Calculated properties

MoSiC₂ (space group R3m) by r2SCAN -> volume of the conventional unit cell (hexagonal axes, Z = 3) 139.3 Å³